Calculated properties

SeAtBr (space group P1) was studied in r2SCAN+rVV10, where its cell volume per atom equals 38.7 Å³/atom. Within r2SCAN, Ca5Ir19Si12 (space group P-62m) is found to have a formation energy of -0.89 eV atom⁻¹. Within r2SCAN with spin–orbit coupling, Cu2ZnSnSeS3 (space group P1) (remark: The undoped crystal's own electrons and holes change the coefficient by 10 μV/K or more up to 10¹⁹ per cm³ at 600 K and up to 10¹⁹ at 900 K, and the second set's often at heavier doping and lower temperature too. Those values, of which some even have their sign reversed, hang on the gap, and on giving electrons and holes the same relaxation time. r2SCAN usually makes a gap too narrow. HSE06 gives these bands a gap of 1.16 eV) is found to have a S (undoped, third-best conducting axis, 300 K) of -560 uV/K, a S (undoped, third-best conducting axis, 600 K) of -244 uV/K and a S (undoped, third-best conducting axis, 900 K) of -145 uV/K. HfZr2Ni (space group Cmcm) was studied in r2SCAN, where its unscreened Drude plasma energy equals 2.69 eV, its minimum unscreened ħω_p over polarizations equals 2.38 eV, its position of the lowest plasmon resonance equals 16.26 eV, its plasmonic figure of merit −ε′/ε″ at 633 nm equals 0.19, its solar-weighted absorptance of an optically thick sample equals 39 % and its VLT (10 nm film) equals 19 %. Within r2SCAN+rVV10, amorphous Si79Al13Y8 oxynitride with 50% N (remark: a learned potential made the glass) is found to have a density (d) of 2.987 g cm⁻³, a Young's modulus E of 148 GPa, an avg. CN of cations of 4.15, an average bond length of 1.784 Å and an energy of formation of -2.02 eV atom⁻¹. Within r2SCAN+U, BaNi2HfO6 (space group Pmm2) is found to have a theoretical density of 7.33 g cm⁻³ and an energy relative to competing phases of 63 meV atom⁻¹. Bi4O4Se3 (space group Amm2) was studied in HSE06 with spin–orbit coupling, where its intrinsic Seebeck coefficient at 900 K with DOS scattering equals 128 uV/K. Within MACE-MPA-0 (machine-learned potential), TiHfIn (space group P4/nmm) is found to have a cell volume per atom of 21.5 Å³/atom. Na2LaBiS4 (space group P2/m) (uniaxially strained by +1.5% along [100], zero transverse strain) was studied in r2SCAN, where its min. optical phonon freq. at Γ (imag. as negative) equals 37.51 cm^-1, its mean high-frequency relative permittivity equals 5.911 and its mean long-wavelength refractive index equals 2.431. SrTbAuTe3 (space group Cmcm) was studied in r2SCAN+rVV10, where its average Bader charge of Sr equals 1.49 e, its average Bader charge of Tb equals 1.77 e, its average Bader charge of Au equals -0.46 e and its average Bader charge of Te equals -0.94 e. PdPtAuTe4 (space group Imma) was studied in r2SCAN+rVV10, where its absorption cross section per unit volume of a small sphere in water from 400 to 700 nm equals 18 μm²/μm³ and its absorption cross section per unit volume of a small sphere in water from 700 to 1350 nm equals 6.3 μm²/μm³. Within r2SCAN, Sc2InC (space group R-3m) is found to have a G-modulus of 53.2 GPa, an elastic modulus of 133 GPa, a Poisson's ratio of 0.25, a theoretical density of 4.86 g cm⁻³, a K of 89.1 GPa and a Ranganathan–Ostoja-Starzewski anisotropy index of 1.1.